Calculated properties

Task: estimate the r²SCAN+U result for NiGeTeO6 (P-31c).
Answer: net moment 0.00 μB per atom

Q: What does DFT-r2SCAN give for Zr3Co5B2 (P4/mbm)?
A: The net moment is 0.27 μB per atom.